[r2SCAN+rVV10] monoclinic yttrium orthosilicate (11-1) grown on α-CdP2(010): interface separation energy = 0.798 J/m^2, minimum interfacial distance = 2.10 Å, interface dipole potential = -0.467 eV
[r2SCAN+rVV10] cubic TiIr3(110) grown on fcc copper(111), coincidence cell 4: interface separation energy = 3.80 J/m^2, minimum interfacial distance = 2.39 Å, interfacial contact potential = -0.0989 eV
[r2SCAN+rVV10] monoclinic Ta6S(001) grown on hexagonal ruthenium(0001): interface separation energy = 5.84 J/m^2, minimum interfacial distance = 2.49 Å, interfacial contact potential = -1.41 eV
[r2SCAN+rVV10] half-Heusler TaRuSb(110) grown on tetragonal cadmium germanium arsenide (101): interface separation energy = 1.57 J/m^2, minimum interfacial distance = 2.53 Å, interface dipole potential = -0.277 eV
[r2SCAN+rVV10] tetragonal zinc fluoride (100) grown on monoclinic zirconium trisulfide (001): interface separation energy = 0.22 J/m^2, minimum interfacial distance = 3.07 Å, interface dipole potential = 0.30 eV
[r2SCAN+rVV10] fcc silver(110) grown on perovskite neodymium scandate (001) (remark: this method failed a lab check: work of separation): interface separation energy = 0.99 J/m^2
[r2SCAN+rVV10] copper(111)/Al-ended Ti2AlN(0001) interface: work of interfacial separation per unit area = 3.39 J/m^2, work of adhesion (lesser of the work of separation and twice the metal surface energy) = 3.39 J/m^2, contact angle = 34.2 deg, interfacial separation = 2.11 Å
[r2SCAN+rVV10] hexagonal lanthanum(0001) grown on cubic zirconia(111) (remark: this method failed a lab check: work of separation): interface separation energy = 1.60 J/m^2
[r2SCAN+rVV10] I-42d CuGaS2(110) on F-43m GaP(110): interface separation work (W_sep) = 1.65 J/m^2, minimum distance across the interface = 2.23 Å, interface dipole energy = 0.11 eV
[r2SCAN+rVV10] rock-salt holmium monosulfide (100) grown on cubic AuZn(111): interface separation energy = 1.53 J/m^2, minimum interfacial distance = 2.65 Å, interfacial contact potential = -2.02 eV
[r2SCAN+rVV10] tetragonal CdZnTe2(100) [zincblende (110)] grown on cubic lanthanum aluminate (110): interface separation energy = 0.526 J/m^2, minimum interfacial distance = 1.91 Å, interface dipole potential = 0.735 eV
[r2SCAN+rVV10] P42/nmc ZrO2(101) on P-3m1 HfS2(0001): interface separation energy = 0.43 J/m^2, minimum interfacial distance = 3.13 Å, interface dipole potential = 0.67 eV
[r2SCAN+rVV10] tetragonal germanium dioxide (100) grown on cubic bismuth orthosilicate (110): interface separation energy = 0.78 J/m^2, minimum interfacial distance = 1.80 Å, interface dipole potential = 1.12 eV
[r2SCAN+rVV10] silver(001)/WSi-ended pentatungsten trisilicide (110) interface: work of interfacial separation per unit area = 2.74 J/m^2, work of adhesion (lesser of the work of separation and twice the metal surface energy) = 2.59 J/m^2, contact angle = 0 deg, interfacial separation = 2.06 Å
[r2SCAN+rVV10] monoclinic bismuth diselenide (100) grown on orthorhombic calcium metaborate (001): interface separation energy = 0.394 J/m^2, minimum interfacial distance = 2.39 Å, interface dipole potential = 0.617 eV
[r2SCAN+rVV10] orthorhombic Ru2Si(010) grown on fcc gold(111): interface separation energy = 2.82 J/m^2, minimum interfacial distance = 2.52 Å, interfacial contact potential = -0.355 eV